Compound & Symmetry & Theory & Remark & Result \\
\hline
MgHfZn & I4mm & DFT-HSE06 & - & unit-cell volume (Z = 2) 115.9 Å³ \\
GeS2 & #115 & r2SCAN+rVV10 & - & unit cell volume 67.65 Å³; number of formula units Z 1 \\
SnSr2Se4 & #40 & r2SCAN+rVV10 & - & unit cell volume 845.0 Å³; number of atoms in the cell 28 \\
InP2N3 & #191 & DFT (LDA) & - & unit cell volume 75.86 Å³; number of formula units Z 1 \\
PdS & #131 & DFT (LDA) & - & unit cell volume 71.62 Å³; number of atoms in the cell 4; volume per atom 17.91 Å³ \\
Ti5NiBPbSi & #6 & DFT-PBEsol & - & unit cell volume (Z = 1) 133.3 Å³; volume per atom 14.81 Å³ \\
L12 Ni3Fe & Pm-3m & EAM (force field) & - & volume of the conventional unit cell 44.40 Å³; number of atoms in the cell 4 \\
celestite (SrSO4) & - & PET-OMATPES (a learned potential that was trained on r2SCAN), at its own relaxed structure and not DFT's & - & volume of the unit cell (24 atoms) 306.2 Å³ \\
Al3Ti2Zr3 & #193 & DFT-r2SCAN & - & unit cell volume (16 atoms) 307.5 Å³ \\
InSbSe2 & #156 & AM05 & - & cell volume V 155.6 Å³; number of formula units Z 1 \\
Ge2BiGaSe5 & #156 & r2SCAN+rVV10 & - & unit-cell volume (9 atoms) 218.6 Å³; volume per atom 24.29 Å³ \\
Si7Ge3Sn4 & #44 & DFT-r2SCAN & - & unit-cell volume 685.4 Å³; number of formula units Z 2 \\
Pb2SnHg2Se5 & R3m & SevenNet-l3i5 (machine-learned potential) & - & volume of the conventional unit cell (hexagonal axes, 30 atoms) 819.8 Å³; volume per atom 27.33 Å³ \\
Sc3AsTe2 & #12 & DFT-PBEsol & - & volume of the conventional unit cell 549.4 Å³; number of atoms in the cell 24 \\
Na2AuCoO4 & Cm & CHGNet 0.3.0+D3(BJ) (machine-learned potential) & doubtful: it relaxed to a cell whose proportions differ from the given one's by over 8% & unit cell volume (Z = 2) 214.0 Å³ \\
Ni2Pd8Fe & #12 & DFT-PBEsol & - & conventional cell volume 301.1 Å³; number of atoms in the cell 22 \\
Cd2Ga2S5 & P-3m1 & DFT (LDA) & - & volume of the unit cell (Z = 1) 184.5 Å³ \\
Pt2LaMgCa & #22 & DFT-r2SCAN & - & volume of the conventional unit cell (20 atoms) 467.9 Å³ \\
ordered Ge0.25Si0.75 & #156 & r2SCAN+rVV10 & - & unit cell volume 247.1 Å³; number of atoms in the cell 12 \\
ScHOSe & P21/m & MS2 & - & cell volume (Z = 2) 115.0 Å³; volume per atom 14.38 Å³ \\
PtGe & #194 & PET-MAD-S 1.6 (machine-learned potential) & - & unit cell volume (4 atoms) 68.74 Å³ \\
Pt5AuP & P4/mmm & AM05 & - & unit cell volume 106.6 Å³; number of atoms in the cell 7 \\
NiIr3La2 & #166 & N12 & - & cell volume (hexagonal axes) 323.9 Å³; number of formula units Z 3 \\
C4H15NO12Si5 & #4 & r2SCAN+rVV10 & - & volume of the unit cell 694.9 Å³; number of formula units Z 2 \\